Task: estimate the r²SCAN+rVV10 result for IrAlBr$_{6}$ (space group C2) (at 600 K).
Answer: cubic anharmonic force as a percentage of the harmonic force at classical thermal displacements 22, percentage contribution of four-phonon processes to the scattering of heat-carrying phonons 13 and Wigner coherence term as a percentage of total κ$_{L}$ 4

Q: What does SCAN+rVV10 give for Ni$_{2}$Co$_{2}$Ru (space group R$\bar{3}$m) (+0.8% biaxial strain in the (0001) plane)?
A: The density of states within about 0.2 eV of the Fermi energy is 1.120 states/eV per atom, the spin polarization ratio near the Fermi energy is -41.64 % and the maximum local spin moment is 1.925 μB.

Q: What does DFT-r2SCAN give for BiAgMg(110) surface (space group F$\bar{4}$3m) (11.7 Å film)?
A: The mean nearest-neighbour distance is 2.804 Å, the slab thickness between the outermost nuclei is 9.978 Å and the minimum distance between any two atoms is 2.671 Å.

Task: estimate the r²SCAN+rVV10 result for KLi2(OH)3 (space group P21/m).
Answer: hole effective mass at 21° from the normal to the bc plane 3.9 m₀, m$_{h}$ at 21° to [001] 7.6 m₀ and m$_{h}$* along b 8.6 m₀

Task: estimate the r²SCAN+rVV10 shifted to the HSE06 gap result for Ba$_{4}$RbSb$_{3}$O (space group I4/mcm).
Answer: n(E ⊥ c) at 589 nm 3.31 and n (E ∥ c, λ = 589 nm) 3.18

Q: What does MEAM (force field) give for Cu$_{3}$Co$_{4}$ (space group I4/mmm) (-3% uniaxial strain along [100])?
A: The average volume per atom is 11.3 Å^3/atom.

Task: estimate the DFT-HSE06 result for Pb$_{4}$SSe$_{2}$Te (space group P4/mmm) (+1% biaxial strain in the (001) plane, other dimensions held).
Answer: theoretical bandgap 0.64 eV

Task: estimate the DFT-r2SCAN result for $\mathrm{Bi_{Ge}}$ in CuAl2-type iron digermanide (1 in 16).
Answer: a-axis length 6.020 Å, c lattice constant 4.970 Å, ⟨d⟩ from the doped site to its 15 NNs 3.023 Å and per-atom volume change ΔV/V$_{0}$ 4.594 %

Task: estimate the r²SCAN+D3(BJ) result for a two-dimensional structure of Sn$_{2}$VSe$_{6}$ (space group R$\bar{3}$) (2 layers) (remark: not the ground state; doubtful: the cells may differ in a second way, such as a distortion that only some of them made, so their differences needn't come from the stated change).
Answer: energy of cleavage 0.26 J m⁻²

Q: What does r²SCAN+rVV10 give for ScNdSb (space group I4/mmm)?
A: The mean Bader atomic volume of neodymium is 24.6 Å3, the mean Bader atomic volume of scandium is 17.1 Å3 and the mean Bader atomic volume of antimony is 40.0 Å3.

Task: estimate the r²SCAN+U result for UCs$_{2}$I$_{2}$Br$_{4}$ (space group I4/mmm).
Answer: depth of the opposite-spin VBM below the overall VBM 0.31 eV and conduction band edge splitting ΔE$_{c}$ between spin channels 1.00 eV

Task: estimate the DFT-r2SCAN result for ScMg5Ag6 (space group Immm).
Answer: shear modulus G 31.1 GPa, Young modulus 81.5 GPa, Poisson's ratio σ 0.31, density ρ 6.11 g/cc, modulus of hydrostatic compression 72.2 GPa and universal elastic anisotropy (A$_{U}$) 2.0

Task: estimate the DFT-r2SCAN result for Ta$_{3}$CSb (space group Cmcm).
Answer: average volume per atom 16.2 Å^3/atom

Task: estimate the r²SCAN+rVV10 result for PuAcLiTe$_{3}$ (space group P2$_{1}$/m).
Answer: theoretical bandgap 0.32 eV

Q: What does vdW-DF give for BiCa$_{2}$SbO$_{6}$ (space group R$\bar{3}$)?
A: The lowest optical-branch frequency at the BZ center (negative for an imaginary mode) is 112.4 cm⁻¹.

Task: estimate the DFT-HSE06 result for Rb3Li2NpCl9 (space group P-3m1).
Answer: theoretical bandgap 3.04 eV

Task: estimate the DFT-r2SCAN result for Sn$_{4}$AuNi$_{3}$La$_{2}$ (space group P$\bar{4}$m2).
Answer: density ρ 8.82 g/cc

Task: estimate the MACE-MPA-0 (machine-learned potential) result for AlNi$_{2}$AgTe$_{4}$ (space group I$\bar{4}$2m).
Answer: average volume per atom 27.3 Å^3/atom

Task: estimate the r²SCAN+rVV10 result for CoOs(NH3)6(SCN)6 (space group P-1).
Answer: mean Bader atomic volume of cobalt 7.8 Å3, mean Bader atomic volume of osmium 15.6 Å3, mean Bader atomic volume of carbon 11.1 Å3, mean Bader atomic volume of nitrogen 17.1 Å3, mean Bader atomic volume of hydrogen 3.3 Å3 and mean Bader atomic volume of sulfur 24.3 Å3

Task: estimate the PBE0 result for CdBiO$_{2}$Cl (space group P2$_{1}$/m).
Answer: theoretical direct band gap 4.99 eV

Q: What does DFT-r2SCAN give for Au$_{4}$Nb$_{3}$TaLa$_{2}$ (space group C222) (on the lattice of La2TaNb3Ir4) (remark: without LO-TO splitting)?
A: The highest optical phonon frequency at Γ is 245 cm⁻¹.

Q: What does r²SCAN+rVV10 give for CsRb2PuI8 (space group P2/m)?
A: The average volume per atom is 43.4 Å^3/atom.

Task: estimate the DFT-r2SCAN result for GaZnY$_{2}$ (space group P4/mmm).
Answer: optical reflectivity R at 450 nm 55 %, optical reflectivity R at 550 nm 55 %, optical reflectivity R at 633 nm 58 % and optical reflectivity R at 650 nm 59 %

Q: What does DFT-r2SCAN give for PtNi$_{4}$Mn (space group F$\bar{4}$3m)?
A: The Mn 3d electron count per atom (filled states) is 5.6, the manganese 3d band centre (filled states only, Fermi level at zero) is -2.71 eV, the Ni 3d electron count per atom (filled states) is 8.8, the nickel 3d band centre (filled states only, Fermi level at zero) is -2.09 eV, the Pt 5d electron count per atom (filled states) is 9.1 and the platinum 5d band centre (filled states only, Fermi level at zero) is -3.45 eV.